{"formula": "gamma-erbium trihydride", "case": "holes in the valence band", "xc": "HSE06", "highest power factor over relaxation time (300 K) [×10¹⁰ W/(m K² s)]": 2.4, "highest power factor over relaxation time (600 K) [×10¹⁰ W/(m K² s)]": 6.7, "highest power factor over relaxation time (900 K) [×10¹⁰ W/(m K² s)]": 12}
{"formula": "tetragonal ordered SrSe0.5S0.5", "sg": "P4/mmm, no. 123", "case": "holes in the valence band", "xc": "HSE06 + SOC", "highest power factor over relaxation time (300 K) [×10¹⁰ W/(m K² s)]": 6.3, "highest power factor over relaxation time (600 K) [×10¹⁰ W/(m K² s)]": 21, "highest power factor over relaxation time (900 K) [×10¹⁰ W/(m K² s)]": 43}
{"formula": "triclinic C10H26O6P2Sn", "sg": "P-1, no. 2", "case": "conduction electrons", "xc": "r2SCAN + SOC", "highest power factor over relaxation time (300 K) [×10¹⁰ W/(m K² s)]": 10, "highest power factor over relaxation time (600 K) [×10¹⁰ W/(m K² s)]": 11, "highest power factor over relaxation time (900 K) [×10¹⁰ W/(m K² s)]": 11}
{"formula": "tetragonal Al3Ru4B2", "sg": "P4/mmm, no. 123", "case": "holes in the valence band", "xc": "HSE06 + SOC", "highest power factor over relaxation time (300 K) [×10¹⁰ W/(m K² s)]": 0.00087, "highest power factor over relaxation time (600 K) [×10¹⁰ W/(m K² s)]": 0.029, "highest power factor over relaxation time (900 K) [×10¹⁰ W/(m K² s)]": 0.19}
{"formula": "tetragonal HfAg4Te4", "sg": "I-42m, no. 121", "case": "conduction electrons", "xc": "HSE06 + SOC", "highest power factor over relaxation time (300 K) [×10¹⁰ W/(m K² s)]": 13, "highest power factor over relaxation time (600 K) [×10¹⁰ W/(m K² s)]": 22, "highest power factor over relaxation time (900 K) [×10¹⁰ W/(m K² s)]": 30}
{"formula": "hexagonal cadmium selenide", "sg": "P63mc, no. 186", "case": "conduction electrons", "xc": "HSE06 + SOC", "highest power factor over relaxation time (300 K) [×10¹⁰ W/(m K² s)]": 1.3, "highest power factor over relaxation time (600 K) [×10¹⁰ W/(m K² s)]": 3.6, "highest power factor over relaxation time (900 K) [×10¹⁰ W/(m K² s)]": 6.6}
{"formula": "trigonal Be2NaRb3F8", "sg": "P-3m1, no. 164", "case": "holes in the valence band", "xc": "r2SCAN + SOC", "remark": "The holes are so heavy that they may hop rather than move in bands, which the calculation assumes", "highest power factor over relaxation time (300 K) [×10¹⁰ W/(m K² s)]": 7.1, "highest power factor over relaxation time (600 K) [×10¹⁰ W/(m K² s)]": 6.8, "highest power factor over relaxation time (900 K) [×10¹⁰ W/(m K² s)]": 6.4}
{"formula": "monoclinic V3AgO8", "sg": "P21/m, no. 11", "case": "holes in the valence band", "xc": "HSE06 + SOC", "remark": "The holes are so heavy that they may hop rather than move in bands, which the calculation assumes", "highest power factor over relaxation time (300 K) [×10¹⁰ W/(m K² s)]": 10, "highest power factor over relaxation time (600 K) [×10¹⁰ W/(m K² s)]": 10, "highest power factor over relaxation time (900 K) [×10¹⁰ W/(m K² s)]": 9.0}
{"formula": "orthorhombic ordered ZnTe0.8S0.2", "sg": "Imm2, no. 44", "case": "conduction electrons", "xc": "HSE06 + SOC", "highest power factor over relaxation time (300 K) [×10¹⁰ W/(m K² s)]": 2.3, "highest power factor over relaxation time (600 K) [×10¹⁰ W/(m K² s)]": 8.2, "highest power factor over relaxation time (900 K) [×10¹⁰ W/(m K² s)]": 16}
{"formula": "monoclinic C12H24CaCl2N6O7", "sg": "C2, no. 5", "case": "holes in the valence band", "xc": "HSE06 + SOC", "highest power factor over relaxation time (300 K) [×10¹⁰ W/(m K² s)]": 12, "highest power factor over relaxation time (600 K) [×10¹⁰ W/(m K² s)]": 14, "highest power factor over relaxation time (900 K) [×10¹⁰ W/(m K² s)]": 15}
{"formula": "Ca2Al2O5", "sg": "Ima2", "case": "electrons", "xc": "r2SCAN + SOC", "highest power factor over relaxation time (300 K) [×10¹⁰ W/(m K² s)]": 2.8, "highest power factor over relaxation time (600 K) [×10¹⁰ W/(m K² s)]": 7.7, "highest power factor over relaxation time (900 K) [×10¹⁰ W/(m K² s)]": 13}
{"formula": "LuSBr", "sg": "Pmmn", "case": "holes", "xc": "r2SCAN + SOC", "highest power factor over relaxation time (300 K) [×10¹⁰ W/(m K² s)]": 6.1, "highest power factor over relaxation time (600 K) [×10¹⁰ W/(m K² s)]": 18, "highest power factor over relaxation time (900 K) [×10¹⁰ W/(m K² s)]": 32}
{"formula": "monoclinic CdC4N2H4Cl2", "sg": "C2/m, no. 12", "case": "conduction electrons", "xc": "r2SCAN + SOC", "highest power factor over relaxation time (300 K) [×10¹⁰ W/(m K² s)]": 5.1, "highest power factor over relaxation time (600 K) [×10¹⁰ W/(m K² s)]": 9.6, "highest power factor over relaxation time (900 K) [×10¹⁰ W/(m K² s)]": 11}
{"formula": "orthorhombic ZnBa2F6", "sg": "Cmce, no. 64", "case": "conduction electrons", "xc": "r2SCAN + SOC", "highest power factor over relaxation time (300 K) [×10¹⁰ W/(m K² s)]": 3.2, "highest power factor over relaxation time (600 K) [×10¹⁰ W/(m K² s)]": 8.8, "highest power factor over relaxation time (900 K) [×10¹⁰ W/(m K² s)]": 15}
{"formula": "tetragonal In2GeTe4", "sg": "I-42m, no. 121", "case": "conduction electrons", "xc": "HSE06 + SOC", "highest power factor over relaxation time (300 K) [×10¹⁰ W/(m K² s)]": 6.2, "highest power factor over relaxation time (600 K) [×10¹⁰ W/(m K² s)]": 19, "highest power factor over relaxation time (900 K) [×10¹⁰ W/(m K² s)]": 35}
{"formula": "monoclinic VLiK2O4", "sg": "C2/m, no. 12", "case": "holes in the valence band", "xc": "r2SCAN + SOC", "remark": "The holes are so heavy that they may hop rather than move in bands, which the calculation assumes", "highest power factor over relaxation time (300 K) [×10¹⁰ W/(m K² s)]": 5.7, "highest power factor over relaxation time (600 K) [×10¹⁰ W/(m K² s)]": 9.6, "highest power factor over relaxation time (900 K) [×10¹⁰ W/(m K² s)]": 11}
{"formula": "BaLaAgTeS2", "sg": "Cmcm", "case": "electrons", "xc": "r2SCAN + SOC", "highest power factor over relaxation time (300 K) [×10¹⁰ W/(m K² s)]": 5.5, "highest power factor over relaxation time (600 K) [×10¹⁰ W/(m K² s)]": 14, "highest power factor over relaxation time (900 K) [×10¹⁰ W/(m K² s)]": 22}
{"formula": "monoclinic Bi2Sr4O", "sg": "P21/m, no. 11", "case": "holes in the valence band", "xc": "r2SCAN + SOC", "remark": "The undoped crystal's own electrons and holes change the coefficient by 10 μV/K or more up to 10¹⁹ per cm³ at 600 K and up to 10²⁰ at 900 K, and the second set's often at heavier doping and lower temperature too. Those values, of which some even have their sign reversed, hang on the gap, and on giving electrons and holes the same relaxation time. r2SCAN usually makes a gap too narrow. HSE06 gives these bands a gap of 0.14 eV", "highest power factor over relaxation time (300 K) [×10¹⁰ W/(m K² s)]": 3.1, "highest power factor over relaxation time (600 K) [×10¹⁰ W/(m K² s)]": 9.0, "highest power factor over relaxation time (900 K) [×10¹⁰ W/(m K² s)]": 13}
{"formula": "orthorhombic SnCdAg2Te2Se2", "sg": "Fmm2, no. 42", "case": "holes in the valence band", "xc": "HSE06 + SOC", "highest power factor over relaxation time (with a coefficient of at least 100 microvolt per K, 300 K) [×10¹⁰ W/(m K² s)]": 5.8}
{"formula": "monoclinic gallium oxide", "case": "holes in the valence band", "xc": "r2SCAN + SOC", "highest power factor over relaxation time (300 K) [×10¹⁰ W/(m K² s)]": 25, "highest power factor over relaxation time (600 K) [×10¹⁰ W/(m K² s)]": 35, "highest power factor over relaxation time (900 K) [×10¹⁰ W/(m K² s)]": 37}
{"formula": "orthorhombic WZnCa2N4", "sg": "Pmn21, no. 31", "case": "conduction electrons", "xc": "HSE06 + SOC", "highest power factor over relaxation time (300 K) [×10¹⁰ W/(m K² s)]": 8.2, "highest power factor over relaxation time (600 K) [×10¹⁰ W/(m K² s)]": 19, "highest power factor over relaxation time (900 K) [×10¹⁰ W/(m K² s)]": 29}
{"formula": "orthorhombic MgCaGe", "sg": "Pnma, no. 62", "case": "holes in the valence band", "xc": "r2SCAN + SOC", "remark": "The undoped crystal's own electrons and holes change the coefficient by 10 μV/K or more up to 10¹⁸ per cm³ at 300 K, up to 10¹⁹ at 600 K and up to 10²⁰ at 900 K, and the second set's often at heavier doping and lower temperature too. Those values, of which some even have their sign reversed, hang on the gap, and on giving electrons and holes the same relaxation time. r2SCAN usually makes a gap too narrow. HSE06 gives these bands a gap of 0.27 eV", "highest power factor over relaxation time (with a coefficient of at least 100 microvolt per K, 300 K) [×10¹⁰ W/(m K² s)]": 2.8, "highest power factor over relaxation time (with a coefficient of at least 100 microvolt per K, 600 K) [×10¹⁰ W/(m K² s)]": 14, "highest power factor over relaxation time (with a coefficient of at least 100 microvolt per K, 900 K) [×10¹⁰ W/(m K² s)]": 32}
{"formula": "cubic ordered Ba0.75Sr0.25O", "sg": "Pm-3m, no. 221", "case": "holes in the valence band", "xc": "r2SCAN + SOC", "highest power factor over relaxation time (300 K) [×10¹⁰ W/(m K² s)]": 26, "highest power factor over relaxation time (600 K) [×10¹⁰ W/(m K² s)]": 64, "highest power factor over relaxation time (900 K) [×10¹⁰ W/(m K² s)]": 100}
{"formula": "Ag2HgSiTeSe3", "sg": "Cm", "case": "holes", "xc": "HSE06 + SOC", "highest power factor over relaxation time (300 K) [×10¹⁰ W/(m K² s)]": 17, "highest power factor over relaxation time (600 K) [×10¹⁰ W/(m K² s)]": 32, "highest power factor over relaxation time (900 K) [×10¹⁰ W/(m K² s)]": 44}
{"formula": "triclinic Ag2SrGeSeS3", "sg": "P1, no. 1", "case": "conduction electrons", "xc": "HSE06 + SOC", "highest power factor over relaxation time (with a coefficient of at least 100 microvolt per K, 300 K) [×10¹⁰ W/(m K² s)]": 2.2, "highest power factor over relaxation time (with a coefficient of at least 100 microvolt per K, 600 K) [×10¹⁰ W/(m K² s)]": 10, "highest power factor over relaxation time (with a coefficient of at least 100 microvolt per K, 900 K) [×10¹⁰ W/(m K² s)]": 26}
{"formula": "keutschite (Cu2AgAsS4)", "case": "holes in the valence band", "xc": "HSE06 + SOC", "highest power factor over relaxation time (with a coefficient of at least 100 microvolt per K, 300 K) [×10¹⁰ W/(m K² s)]": 12}
{"formula": "tetragonal Ca2GeSiN4", "sg": "I-4, no. 82", "case": "holes in the valence band", "xc": "HSE06 + SOC", "highest power factor over relaxation time (300 K) [×10¹⁰ W/(m K² s)]": 29, "highest power factor over relaxation time (600 K) [×10¹⁰ W/(m K² s)]": 50, "highest power factor over relaxation time (900 K) [×10¹⁰ W/(m K² s)]": 53}
{"formula": "orthorhombic In5As3S3", "sg": "Pmm2, no. 25", "case": "conduction electrons", "xc": "HSE06 + SOC", "highest power factor over relaxation time (300 K) [×10¹⁰ W/(m K² s)]": 1.4, "highest power factor over relaxation time (600 K) [×10¹⁰ W/(m K² s)]": 3.7, "highest power factor over relaxation time (900 K) [×10¹⁰ W/(m K² s)]": 6.7}
{"formula": "Ag2HgSiTe4", "sg": "I-42m", "case": "electrons", "xc": "HSE06 + SOC", "highest power factor over relaxation time (300 K) [×10¹⁰ W/(m K² s)]": 3.9, "highest power factor over relaxation time (600 K) [×10¹⁰ W/(m K² s)]": 13, "highest power factor over relaxation time (900 K) [×10¹⁰ W/(m K² s)]": 25}
{"formula": "orthorhombic InBa2SbSe5", "sg": "Cmc21, no. 36", "case": "holes in the valence band", "xc": "HSE06 + SOC", "highest power factor over relaxation time (300 K) [×10¹⁰ W/(m K² s)]": 9.3, "highest power factor over relaxation time (600 K) [×10¹⁰ W/(m K² s)]": 20, "highest power factor over relaxation time (900 K) [×10¹⁰ W/(m K² s)]": 26}
{"formula": "Ba2GeTe2S2", "sg": "P21/m", "case": "electrons", "xc": "r2SCAN + SOC", "remark": "The undoped crystal's own electrons and holes change the coefficient by 10 μV/K or more up to 10¹⁸ per cm³ at 900 K, and the second set's often at heavier doping and lower temperature too. Those values hang on the gap, and on giving electrons and holes the same relaxation time. r2SCAN usually makes a gap too narrow. HSE06 gives these bands a gap of 1.49 eV", "highest power factor over relaxation time (300 K) [×10¹⁰ W/(m K² s)]": 6.6, "highest power factor over relaxation time (600 K) [×10¹⁰ W/(m K² s)]": 18, "highest power factor over relaxation time (900 K) [×10¹⁰ W/(m K² s)]": 31}
{"formula": "Bi2MgO6", "sg": "P42/mnm", "case": "holes", "xc": "r2SCAN + SOC", "remark": "The undoped crystal's own electrons and holes change the coefficient by 10 μV/K or more up to 10¹⁹ per cm³ at 300 K, up to 10²⁰ at 600 K and up to 10²⁰ at 900 K, and the second set's often at heavier doping and lower temperature too. Those values, of which some even have their sign reversed, hang on the gap, and on giving electrons and holes the same relaxation time. r2SCAN usually makes a gap too narrow. HSE06 gives these bands a gap of 1.09 eV", "highest power factor over relaxation time (600 K) [×10¹⁰ W/(m K² s)]": 13, "highest power factor over relaxation time (900 K) [×10¹⁰ W/(m K² s)]": 20}